Computed values

- BaSi3 (P63/mmc, #194): r2SCAN meta-GGA reflectance (450 nm) 46 %, reflectance (550 nm) 52 %, reflectance (633 nm) 49 %, reflectance (650 nm) 50 %